First-principles data

At the DFT-r2SCAN level, InPd6Sc5 (Immm, No. 71) shows an In 5p PDOS per atom integrated over occupied states of 2.5 and a centre of gravity of the occupied In 5p states with respect to the Fermi energy of -2.93 eV.
At the r²SCAN+U level, MoLaBa2O6 (C2/m, No. 12) shows a Ba 5p PDOS per atom integrated over occupied states of 5.9, an occupied Ba 5p band centre relative to the VBM of -12.36 eV, a La 5d PDOS per atom integrated over occupied states of 1.3, an occupied La 5d band centre relative to the VBM of -3.66 eV, a La 4f PDOS per atom integrated over occupied states of 0.3 and an occupied La 4f band centre relative to the VBM of -2.73 eV.
According to DFT-r2SCAN, Ti2Sc4Si3N3 (C2/c, No. 15) has a Sc 3d PDOS per atom integrated over occupied states of 1.8, a centre of gravity of the occupied Sc 3d states with respect to the Fermi energy of -2.85 eV, a Ti 3d PDOS per atom integrated over occupied states of 2.7, a centre of gravity of the occupied Ti 3d states with respect to the Fermi energy of -2.76 eV, a Si 3p PDOS per atom integrated over occupied states of 3.0 and a centre of gravity of the occupied Si 3p states with respect to the Fermi energy of -3.28 eV.
According to DFT-r2SCAN, Al2FeSe3S (P1, No. 1) has a Fe 3d PDOS per atom integrated over occupied states of 6.4, an occupied Fe 3d band centre relative to the VBM of -3.08 eV, an Al 3p PDOS per atom integrated over occupied states of 1.6, a Se 4p PDOS per atom integrated over occupied states of 4.7, an occupied Se 4p band centre relative to the VBM of -3.14 eV and a S 3p PDOS per atom integrated over occupied states of 4.8.
At the DFT-r2SCAN level, Rh2La3 (P-3m1, No. 164) shows a La 5d PDOS per atom integrated over occupied states of 2.1, a centre of gravity of the occupied La 5d states with respect to the Fermi energy of -1.99 eV, a La 4f PDOS per atom integrated over occupied states of 0.2, a centre of gravity of the occupied La 4f states with respect to the Fermi energy of -2.15 eV, a Rh 4d PDOS per atom integrated over occupied states of 8.4 and a centre of gravity of the occupied Rh 4d states with respect to the Fermi energy of -2.57 eV.
According to DFT-r2SCAN, Zn2Rh4TiGe (P4/mmm, No. 123) has a Ge 4s PDOS per atom integrated over occupied states of 1.4, a centre of gravity of the occupied Ge 4s states with respect to the Fermi energy of -10.35 eV, a Ge 4p PDOS per atom integrated over occupied states of 3.0 and a centre of gravity of the occupied Ge 4p states with respect to the Fermi energy of -5.02 eV.
According to r²SCAN+rVV10, Bi4As3S (Pm, No. 6) has a Bi 6s PDOS per atom integrated over occupied states of 1.9, a centre of gravity of the occupied Bi 6s states with respect to the Fermi energy of -11.34 eV, a Bi 6p PDOS per atom integrated over occupied states of 2.6, an As 4s PDOS per atom integrated over occupied states of 1.8, a centre of gravity of the occupied As 4s states with respect to the Fermi energy of -11.10 eV and an As 4p PDOS per atom integrated over occupied states of 3.6.
At the DFT-r2SCAN level, Ba2Ca(HPO4)2(H2PO4)2 (P21/c) shows an O 2p PDOS per atom integrated over occupied states of 5.1 and an occupied O 2p band centre relative to the VBM of -2.59 eV.
At the DFT-r2SCAN level, NpEu3O7 (P-1, No. 2) shows a Eu 5d PDOS per atom integrated over occupied states of 1.0, a centre of gravity of the occupied Eu 5d states with respect to the Fermi energy of -4.02 eV, a Eu 4f PDOS per atom integrated over occupied states of 6.4, a centre of gravity of the occupied Eu 4f states with respect to the Fermi energy of -0.94 eV, a Np 6d PDOS per atom integrated over occupied states of 1.6 and a centre of gravity of the occupied Np 6d states with respect to the Fermi energy of -5.38 eV.
According to DFT-r2SCAN, Ni5GeP (P4/mmm, No. 123) has a P 3p PDOS per atom integrated over occupied states of 3.9 and a centre of gravity of the occupied P 3p states with respect to the Fermi energy of -6.05 eV.
At the DFT-r2SCAN level, Al2Cu3NiZr2 (P3m1, No. 156) shows a Zr 4d PDOS per atom integrated over occupied states of 3.2, a centre of gravity of the occupied Zr 4d states with respect to the Fermi energy of -2.37 eV, a Ni 3d PDOS per atom integrated over occupied states of 8.8, a centre of gravity of the occupied Ni 3d states with respect to the Fermi energy of -2.18 eV, a Cu 3d PDOS per atom integrated over occupied states of 9.6 and a centre of gravity of the occupied Cu 3d states with respect to the Fermi energy of -3.69 eV.
At the DFT-r2SCAN level, Sn5In6Mg (Cmmm, No. 65) shows an In 5s PDOS per atom integrated over occupied states of 1.4, a centre of gravity of the occupied In 5s states with respect to the Fermi energy of -4.58 eV, an In 5p PDOS per atom integrated over occupied states of 1.8, a centre of gravity of the occupied In 5p states with respect to the Fermi energy of -3.85 eV, a Sn 5s PDOS per atom integrated over occupied states of 1.6 and a centre of gravity of the occupied Sn 5s states with respect to the Fermi energy of -6.48 eV.
At the r²SCAN+U level, BaCu2P2O8 (P-1, No. 2) shows an O 2p PDOS per atom integrated over occupied states of 5.1 and an occupied O 2p band centre relative to the VBM of -2.92 eV.
According to DFT-r2SCAN, Er4Te4O26S4 (P-1, No. 2) has an Er 5d PDOS per atom integrated over occupied states of 1.2, an occupied Er 5d band centre relative to the VBM of -3.60 eV, a Te 5s PDOS per atom integrated over occupied states of 1.4, an occupied Te 5s band centre relative to the VBM of -7.62 eV, a Te 5p PDOS per atom integrated over occupied states of 1.9 and an occupied Te 5p band centre relative to the VBM of -3.66 eV.
At the DFT-r2SCAN level, Mn4Ti3Ge4 (Immm, No. 71) shows a Ti 3d PDOS per atom integrated over occupied states of 2.9, a centre of gravity of the occupied Ti 3d states with respect to the Fermi energy of -1.78 eV, a Mn 3d PDOS per atom integrated over occupied states of 5.8, a centre of gravity of the occupied Mn 3d states with respect to the Fermi energy of -2.52 eV, a Ge 4s PDOS per atom integrated over occupied states of 1.4 and a centre of gravity of the occupied Ge 4s states with respect to the Fermi energy of -9.53 eV.
At the DFT-r2SCAN level, CrMgN2 (Pna21, No. 33) shows a Cr 3d PDOS per atom integrated over occupied states of 4.3, a centre of gravity of the occupied Cr 3d states with respect to the Fermi energy of -3.65 eV, a N 2p PDOS per atom integrated over occupied states of 4.4 and a centre of gravity of the occupied N 2p states with respect to the Fermi energy of -4.22 eV.